r²SCAN gives δ-YH2 a real dielectric function ε1(633 nm) of 4.1 and an ε2 at 633 nm of 0.67. r²SCAN predicts that Mg2TiRh4Ga (space group P4/mmm) has a real dielectric function ε1(633 nm) of 4.2 and an ε2 at 633 nm of 20. r²SCAN gives La3Y2Ir2 (space group #12) a real dielectric function ε1(633 nm) of -3.5 and an ε2 at 633 nm of 15. r²SCAN predicts that Th4Pt3Au (space group #44) has a real dielectric function ε1(633 nm) of -5.6 and an ε2 at 633 nm of 16. r²SCAN gives YScPtAu (space group #216) a real dielectric function ε1(633 nm) of -4.2 and an ε2 at 633 nm of 6.3. r²SCAN gives Pd4Au3Ga2 (space group #12) a real dielectric function ε1(633 nm) of -8.2 and an ε2 at 633 nm of 13. r²SCAN gives CaY3Ag2 (space group #26) a real dielectric function ε1(633 nm) of -3.6 and an ε2 at 633 nm of 14. r²SCAN predicts that BaMg2AuGa (space group #107) has a real dielectric function ε1(633 nm) of -10 and an ε2 at 633 nm of 19. r²SCAN predicts that CaAu4Al8Si (space group I4/mmm) has a real dielectric function ε1(633 nm) of 0.38 and an ε2 at 633 nm of 6.6. r²SCAN gives Sr2In7Si (space group #115) a real dielectric function ε1(633 nm) of -0.22 and an ε2 at 633 nm of 23. r²SCAN predicts that Nb2VSi2 (space group #127) has a real dielectric function ε1(633 nm) of 0.72 and an ε2 at 633 nm of 22. r²SCAN predicts that Sc4IrCu3 (space group P4/mmm) has a real dielectric function ε1(633 nm) of -1.7 and an ε2 at 633 nm of 9.2.